Computed values

With r2SCAN, we obtain for GaCuBa2S4 (P21/m) a clamped-ion dielectric permittivity ε(∞) of 5.93, a n of 2.44, a birefringence δ of 0.080, a sub-bandgap reflectance of 0.175, an electronic polarisability of 28.9 Å³ per formula unit and a frequency of the highest polar LO mode of 383 cm⁻¹. With r2SCAN, we obtain for GdNi3Al9 (R32) a formation energy of -0.54 eV per atom.